Computed values

Y3Ni2Rh7 (R-3m) by r2SCAN → NN Ni–Rh separation 2.50 Å, Rh–Rh nearest-neighbor distance 2.60 Å, NN Y–Ni separation 3.01 Å, NN Y–Rh separation 3.01 Å
C10H8N2O2 (Pc) by r²SCAN+rVV10 → NN H–O separation 1.04 Å, NN C–H separation 1.07 Å, NN C–O separation 1.23 Å, NN C–N separation 1.31 Å, C–C nearest-neighbor distance 1.36 Å
YbSiO3 (Pm-3m) by r2SCAN → NN Si–O separation 1.80 Å, NN Yb–O separation 2.55 Å
Ba3Ag2In3 (Cmcm) by r2SCAN → NN Ag–In separation 2.90 Å, NN Ba–Ag separation 3.44 Å, NN Ba–In separation 3.46 Å
PdAu2Bi (F-43m) by r2SCAN → Au–Au nearest-neighbor distance 2.93 Å, NN Pd–Au separation 2.93 Å, NN Pd–Bi separation 2.93 Å
Ba6Au2NS (P21/c) by r²SCAN+rVV10 → NN Ba–N separation 2.71 Å, NN Ba–S separation 3.09 Å, NN Ba–Au separation 3.29 Å
MgCoF5 (Immm) by r²SCAN+U → NN Co–F separation 1.85 Å, NN Mg–F separation 1.90 Å
Hf4AlGeC2 (P-6m2) by r2SCAN → NN Hf–C separation 2.26 Å, NN Hf–Ge separation 2.86 Å, NN Hf–Al separation 2.99 Å
Zr5In (Cmmm) by r2SCAN → NN Zr–In separation 3.15 Å, Zr–Zr nearest-neighbor distance 3.15 Å
Ca8Cu3In4N5 (Immm) by r2SCAN → NN Cu–N separation 1.81 Å, NN Ca–N separation 2.36 Å, In–In nearest-neighbor distance 3.10 Å
Mg2PdZn (P4/mmm) by r2SCAN → NN Mg–Pd separation 2.73 Å, NN Mg–Zn separation 2.82 Å
NdCdCr2O8 (I-4m2) by r²SCAN+U → NN Cr–O separation 1.65 Å, NN Nd–O separation 2.37 Å, NN Cd–O separation 2.40 Å